Calculated properties

At the AMSET (on r2SCAN's bands) level, AgZnInSe3 (Cm, no. 8) shows a mobility of electrons in the cell of 925.8 cm²/(V s) and a mobility of holes in the cell of 37.9 cm²/(V s).